Task: estimate the HSE06 result for cesium samarium cadmium selenide (CsSmCdSe₃) in Cmcm, No. 63.
Answer: unit-cell volume 798.7 Å³, number of atoms in the cell 24 and volume per atom 33.28 Å³

Task: estimate the MACE-MPA-0 (machine-learned potential) result for Sn4SeTe3 in Pmmm.
Answer: unit-cell volume (8 atoms) 251.7 Å³

Q: What does optB88-vdW give for niobium tungsten sulfide (NbWS₄) in P1, No. 1?
A: The unit-cell volume (Z = 1) is 112.8 Å³.

Q: What does r²SCAN give for W2Ta3Ni in P4/mmm?
A: The unit-cell volume is 95.98 Å³ and the number of atoms in the cell is 6.

Task: estimate the r²SCAN result for CrSiP2 in C2.
Answer: unit-cell volume 307.2 Å³ and number of atoms in the cell 16

Task: estimate the PET-OMAD-S (machine-learned potential) result for sodium gold selenide (NaAuSe) in P6₃/mmc, No. 194.
Answer: unit-cell volume (Z = 2) 135.2 Å³

Q: What does HISS give for NbGe2 in I4/mmm?
A: The unit-cell volume is 95.21 Å³, the number of atoms in the cell is 6 and the volume per atom is 15.87 Å³.

Task: estimate the r²SCAN result for manganese cobalt carbide (Mn₂Co₆C) in Pm-3m, No. 221.
Answer: unit-cell volume (Z = 4) 394.6 Å³

Task: estimate the PBEsol result for Cr3Pt2Pd5 in P4/mmm.
Answer: unit-cell volume (10 atoms) 136.4 Å³

Q: What does PET-OMat-S (machine-learned potential) give for Sr2Pd4BiSb in C2/c?
A: The unit-cell volume (32 atoms) is 789.5 Å³ and the volume per atom is 24.67 Å³.

Q: What does HISS give for Zn₂OS in Pmmn, No. 59?
A: The unit-cell volume is 107.5 Å³ and the number of formula units Z is 2.

Task: estimate the r²SCAN result for Ba2AuP in R-3m.
Answer: unit-cell volume (hexagonal axes) 441.7 Å³, number of formula units Z 3 and volume per atom 36.81 Å³